{"formula": "C16H14N2O3", "sg": "P-1", "xc": "HSE06", "calculated band gap [eV]": 3.64}
{"formula": "V2K4O7", "sg": "P212121, no. 19", "xc": "derived from HSE06, and from the study of self-trapping (r2SCAN, with the carrier's self-interaction removed), with any spin-orbit correction", "calculated band gap, with any spin-orbit shift, less the depth of the self-trapped electron's level [eV]": 3.45}
{"formula": "ThOTe", "sg": "P4/nmm, no. 129", "xc": "r2SCAN", "electronic permittivity": 8.15, "ionic permittivity": 14.0, "refractive index": 2.85, "birefringence": 0.419, "reflectance below the gap": 0.231, "electronic polarisability [Å³ per formula unit]": 12.3}
{"formula": "CoFe3B4", "sg": "Pm, no. 6", "xc": "r2SCAN", "resistivity times mean free path along worst axis [×10⁻¹⁶ Ω m²]": 53.3}